[SevenNet-0 (machine-learned potential)] ScAg₄Al in No. 216: unit-cell volume = 459.9 Å³, number of formula units Z = 4, volume per atom = 19.16 Å³
[r2SCAN] NiFeHfTi2Mo18S41 in P1: conventional cell volume = 1186 Å³, number of formula units Z = 1
[PET-OMAD-S (machine-learned potential)] Hg₂SSe in No. 156: volume of the conventional unit cell = 108.1 Å³, number of atoms in the cell = 4
[HSE06] BaNd2PtO5 in P4/mbm: unit cell volume (Z = 2) = 271.3 Å³
[OFR2] CsCl-type CoSi in Pm-3m: unit cell volume (2 atoms) = 20.84 Å³, volume per atom = 10.42 Å³
[CHGNet 0.3.0 (machine-learned potential)] MgBi₂O₄ in No. 12: unit cell volume = 214.0 Å³, number of atoms in the cell = 14
[LDA] 15R-ZnS in No. 160: cell volume (hexagonal axes) = 561.2 Å³, number of formula units Z = 15, volume per atom = 18.71 Å³
[WC] WTaSeTe3 in Pm: cell volume = 292.3 Å³, number of atoms in the cell = 12
[r2SCAN] HfZn₃AlGa₂ in No. 12: unit cell volume (Z = 2) = 248.2 Å³
[r²SCAN+rVV10] BaGdCl5 in C2/c: conventional cell volume = 716.5 Å³, number of formula units Z = 4, volume per atom = 25.59 Å³
[SevenNet-l3i5 (machine-learned potential)] LiCuB₂C₂ in No. 164: conventional cell volume = 46.36 Å³, number of formula units Z = 1
[rev-vdW-DF2] H₂GaCl₅ in No. 1: unit cell volume (8 atoms) = 182.7 Å³
[PBEsol] Y₄Ag₄SeS₃Te₄ in No. 6: cell volume = 400.6 Å³, number of formula units Z = 1, volume per atom = 25.04 Å³
[r²SCAN+U+rVV10] In2CrSnBr6 in P-1: unit cell volume = 624.4 Å³, number of formula units Z = 2
[r2SCAN] Ag₄In₃ in No. 139: cell volume V = 281.4 Å³, number of atoms in the cell = 14, volume per atom = 20.10 Å³
[r2SCAN] LaCmAu₂ in No. 57: volume of the conventional unit cell = 2114 Å³, number of atoms in the cell = 80
[PET-MAD-S 1.6 (machine-learned potential)] IrSn₂ in No. 225: unit-cell volume = 258.8 Å³, number of atoms in the cell = 12, volume per atom = 21.57 Å³
[r²SCAN+U+rVV10] Li₇CdMn₆S₇Br₇ in No. 10: unit cell volume = 534.5 Å³, number of formula units Z = 1
[PBEsol] CaMg4Ge3 in P4/mmm: unit cell volume = 173.8 Å³, number of atoms in the cell = 8
[rev-vdW-DF2] GaP in No. 194: volume of the conventional unit cell = 98.88 Å³, number of formula units Z = 2
[MACE-MPA-0 (machine-learned potential)] TaWIr2 in P4/mmm: unit-cell volume = 62.14 Å³, number of formula units Z = 1
[MACE-MPA-0 (machine-learned potential)] Mg₇ZnO₈ in No. 166: unit cell volume (hexagonal axes) = 466.1 Å³, number of atoms in the cell = 48
[PET-OMAD-S (machine-learned potential)] Au3Bi3In2Sn in P3m1: conventional cell volume (Z = 1) = 235.5 Å³
[r2SCAN] Sc₈Ir₂CuAu₃In₂ in No. 6: volume of the unit cell = 305.7 Å³, number of atoms in the cell = 16
[PBEsol] BeSiAs₂ in No. 160: unit cell volume (hexagonal axes) = 226.4 Å³, number of formula units Z = 3, volume per atom = 18.87 Å³
[rev-vdW-DF2] SnHgSe₂ in No. 186: conventional cell volume = 258.7 Å³, number of formula units Z = 2
[r2SCAN] Hf₆FeSb₂ in No. 189: unit cell volume = 185.2 Å³, number of formula units Z = 1
[PBEsol] Fe₆ZrGe₄ in No. 166 (remark: not the ground state): unit cell volume (hexagonal axes) = 419.9 Å³, number of atoms in the cell = 33, volume per atom = 12.72 Å³
[PBE] HoFeCo₃B in No. 191: unit cell volume = 148.7 Å³, number of formula units Z = 2
[LDA] TaSbO₅ in No. 107: unit cell volume = 256.5 Å³, number of formula units Z = 2
[PET-MAD-S 1.6 (machine-learned potential)] C54 TiSi2 in Fddd: unit cell volume = 332.6 Å³, number of formula units Z = 8, volume per atom = 13.86 Å³
[r²SCAN+rVV10] NiHf2Te2 in R3m: volume of the conventional unit cell (hexagonal axes, 15 atoms) = 369.9 Å³, volume per atom = 24.66 Å³